Within r2SCAN meta-GGA, K3PuO4(OH)2·2H2O [No. 14] is found to have a m_h* along [10−1] of 2.7 mₑ, a hole mass along the b-axis of 4.8 mₑ and a hole eff. mass (3° from [101]) of 8.8 mₑ.
strontium pyrotantalate (Sr2Ta2O7) [No. 36] was studied in r2SCAN meta-GGA, where its m*_h,∥c equals 1.4 mₑ, its hole mass along the b-axis equals 3.8 mₑ and its hole effective mass along the a axis equals 24 mₑ.
LuScS2Cl2 [Pmm2] was studied in r2SCAN+rVV10, where its hole effective mass along the a axis equals 0.42 mₑ and its hole mass along the b-axis equals 0.75 mₑ.
Within r2SCAN+rVV10, US2I2 [No. 12] is found to have a hole effective mass at 4° from the a axis of 23 mₑ and a m* of holes at 4° from the normal to (001) of 45 mₑ.
Within r2SCAN+rVV10, La7Br12Cl [No. 148] is found to have a hole eff. mass (ab plane) of 41 mₑ and a m*_h,∥c of 0.13 mₑ.
Within r2SCAN+rVV10, ordered CdTe0.5S0.5 [No. 156] is found to have a hole eff. mass (ab plane) of 0.53 mₑ and a m*_h,∥c of 3.9 mₑ.
strontium gold scandium telluride (SrAuScTe3) [No. 62] was studied in r2SCAN+rVV10, where its hole mass along the b-axis equals 0.18 mₑ, its m*_h,∥c equals 0.81 mₑ and its hole effective mass along the a axis equals 1.4 mₑ.
In2TiO5 [Pnma] was studied in r2SCAN meta-GGA, where its hole effective mass along the a axis equals 3.4 mₑ, its hole mass along the b-axis equals 4.5 mₑ and its m*_h,∥c equals 18 mₑ.
Within r2SCAN meta-GGA, actinium zinc nitride (AcZn3N3) [No. 176] is found to have a hole eff. mass (ab plane) of 1.2 mₑ and a m*_h,∥c of 0.15 mₑ.
Within r2SCAN meta-GGA, InBi2O4Cl [No. 123] is found to have a hole eff. mass (ab plane) of 0.92 mₑ and a m*_h,∥c of 1.3 mₑ.
Within r2SCAN meta-GGA, Nb2SbO7F [Cmmm] is found to have a m*_h,∥c of 1.2 mₑ, a hole effective mass along the a axis of 3.6 mₑ and a hole mass along the b-axis of 7.8 mₑ.
Within r2SCAN+rVV10, Y2NBr2Cl [No. 12] is found to have a hole mass along the b-axis of 0.96 mₑ.
Within r2SCAN meta-GGA, BaHgSe2O8 [No. 148] is found to have a hole eff. mass (ab plane) of 2.6 mₑ and a m*_h,∥c of 11 mₑ.
sodium uranium vanadium selenide (Na3U2VSe6) [No. 12] was studied in r2SCAN meta-GGA, where its hole effective mass along the a axis equals 1.4 mₑ, its hole mass along the b-axis equals 13 mₑ and its hole effective mass perpendicular to the ab plane equals 33 mₑ.
Within r2SCAN meta-GGA, magnesium tantalum nitride (Mg2TaN3) [No. 36] is found to have a m*_h,∥c of 0.86 mₑ, a hole mass along the b-axis of 3.1 mₑ and a hole effective mass along the a axis of 5.5 mₑ.
TlHIF7 [No. 2] was studied in r2SCAN meta-GGA, where its hole eff. mass (21° from [1−10]) equals 2.2 mₑ, its hole eff. mass (19° from [10−1]) equals 5.1 mₑ and its hole eff. mass (21° from [101]) equals 10 mₑ.
CuInTe2 [I-42d] was studied in r2SCAN+rVV10, where its hole eff. mass (ab plane) equals 0.47 mₑ and its m*_h,∥c equals 0.50 mₑ. In experiments on it, the hole mass is 0.85 m_e (in the basal plane, from free carrier effects, infrared reflectivity) and the hole mass is 0.66 m_e (along c).
Within r2SCAN+rVV10, C15H19NO4S [No. 4] is found to have a hole mass along the b-axis of 4.9 mₑ and a m*_h,∥c of 22 mₑ.
Within r2SCAN meta-GGA, K2PtI6O18 [No. 148] is found to have a hole eff. mass (ab plane) of 6.3 mₑ and a m*_h,∥c of 7.1 mₑ.
SiH4Se [Amm2] was studied in r2SCAN+rVV10, where its m*_h,∥c equals 0.84 mₑ, its hole mass along the b-axis equals 0.99 mₑ and its hole effective mass along the a axis equals 4.1 mₑ.
Cr2P5O16 [No. 13] was studied in r2SCAN+U, where its hole effective mass along the a axis equals 3.0 mₑ and its hole mass along the b-axis equals 4.5 mₑ.
Within r2SCAN meta-GGA, barium rhodium tantalum oxide (Ba2RhTaO6) [No. 194] is found to have a hole eff. mass (ab plane) of 3.2 mₑ and a m*_h,∥c of 23 mₑ.
Within r2SCAN+rVV10, rubidium magnesium cadmium chloride (Rb2MgCdCl6) [No. 166] is found to have a hole eff. mass (ab plane) of 2.1 mₑ and a m*_h,∥c of 19 mₑ.
Within r2SCAN+rVV10, strontium silver selenide (SrAg2Se2) [No. 164] is found to have a hole eff. mass (ab plane) of 0.70 mₑ and a m*_h,∥c of 0.96 mₑ.